Q: What does LDA give for Hg$_{2}$MgSSe$_{2}$ (Cmc2$_{1}$, No. 36)?
A: The unit cell volume (Z = 4) is 625.6 Å³.

Q: What does r2SCAN give for MnCu$_{2}$O$_{4}$ (Imma, No. 74)?
A: The unit cell volume (Z = 4) is 280.0 Å³ and the volume per atom is 10.00 Å³.

Task: estimate the r²SCAN+rVV10 result for Mo2Te3S (P63/mmc).
Answer: unit cell volume 576.5 Å³, number of atoms in the cell 24 and volume per atom 24.02 Å³

Task: estimate the r2SCAN result for AlTc$_{3}$ (P4/mmm, No. 123).
Answer: unit cell volume (Z = 1) 56.20 Å³ and volume per atom 14.05 Å³

Q: What does r2SCAN give for Rh$_{3}$Ti (Pm$\bar{3}$m, No. 221)?
A: The unit cell volume is 55.76 Å³, the number of atoms in the cell is 4 and the volume per atom is 13.94 Å³.

Q: What does r²SCAN+U give for rhombohedral KU(PO4)2 (R-3, No. 148)?
A: The unit cell volume (hexagonal axes) is 550.1 Å³, the number of atoms in the cell is 36 and the volume per atom is 15.28 Å³.

Task: estimate the PBE result for theta-Al$_{2}$O$_{3}$.
Answer: unit cell volume 193.1 Å³, number of atoms in the cell 20 and volume per atom 9.656 Å³

Task: estimate the BEEF-vdW result for 3R-TaS$_{2}$.
Answer: unit cell volume (hexagonal axes) 190.0 Å³ and number of formula units Z 3